- Rb2Se2S (space group Cmc21): r2SCAN+rVV10 mass density 3.69 g cm⁻³, decomposition energy (negative if stable) 32 meV atom⁻¹, cohesive energy per atom 2.97 eV/atom
- Pd3P2S8 (space group P-3m1): r2SCAN+rVV10 mass density 3.57 g cm⁻³, decomposition energy (negative if stable) -43 meV atom⁻¹, cohesive energy per atom 3.84 eV/atom
- Cs2Rb7Br9 (space group Amm2): r2SCAN+rVV10 mass density 3.17 g cm⁻³, decomposition energy (negative if stable) 74 meV atom⁻¹, cohesive energy per atom 3.08 eV/atom
- ThPt2 (space group Imma), no spin: DFT (PBE) mass density 15.80 g cm⁻³, cohesive energy per atom 6.88 eV/atom, N(E_F) 0.58 per eV per atom
- iron vanadate (space group I-4): r2SCAN+U mass density 2.17 g cm⁻³, decomposition energy (negative if stable) 56 meV atom⁻¹ [experiment: FeVO4 (phase not stated): density = 3.65 g/cm³ (crystalline phase)]
- La3Pt4Zn4 (space group Immm): r2SCAN meta-GGA mass density 10.79 g cm⁻³, decomposition energy (negative if stable) -20 meV atom⁻¹, cohesive energy per atom 4.64 eV/atom, N(E_F) 0.49 per eV per atom
- Cs2Pb2O3 (space group I213): r2SCAN meta-GGA mass density 6.37 g cm⁻³, decomposition energy (negative if stable) -52 meV atom⁻¹, cohesive energy per atom 3.61 eV/atom
- silver trifluoride (space group R-3c): r2SCAN meta-GGA mass density 4.51 g cm⁻³, decomposition energy (negative if stable) -40 meV atom⁻¹
- Li15Mn7SbO24 (space group C2): r2SCAN+U mass density 4.09 g cm⁻³
- Ni3MnCl8 (space group R-3m): r2SCAN+U+rVV10 mass density 3.44 g cm⁻³, decomposition energy (negative if stable) 10 meV atom⁻¹
- Na3AlP2 (space group Ibam): r2SCAN meta-GGA mass density 1.96 g cm⁻³, decomposition energy (negative if stable) -67 meV atom⁻¹, cohesive energy per atom 2.92 eV/atom [experiment: density = 1.94 g/cm³ (orthorhombic, calculated from X-ray cell)]
- Mg7Mn2O9 (space group P-31m): r2SCAN+U mass density 4.03 g cm⁻³, decomposition energy (negative if stable) 15 meV atom⁻¹
- YOs2Be2 (space group I4/mmm), no spin: r2SCAN meta-GGA mass density 10.55 g cm⁻³, cohesive energy per atom 5.70 eV/atom, N(E_F) 0.742 per eV per atom
- AlB2-type zirconium diboride: DFT (PBEsol) mass density 6.199 g cm⁻³, average nearest-neighbor distance 2.057 angstrom, lattice constant a 3.154 angstrom, lattice parameter c 3.508 angstrom, mean distance between the zirconium site and the 12 closest atoms 2.528 angstrom [experiment: density = 6.11 g/cm³ (theoretical density), a = 3.172 Å (C32)]
- chalcopyrite zinc silicon phosphide: r2SCAN+rVV10 mass density 3.44 g cm⁻³, decomposition energy (negative if stable) -161 meV atom⁻¹, cohesive energy per atom 3.79 eV/atom [experiment: density = 3.35 g/cm³ (chalcopyrite, pycnometric)]
- K2NaGaP2 (space group Ibam): r2SCAN+rVV10 mass density 2.59 g cm⁻³, decomposition energy (negative if stable) -58 meV atom⁻¹, cohesive energy per atom 2.79 eV/atom [experiment: density = 2.521 g/cm³ (orthorhombic, X-ray density)]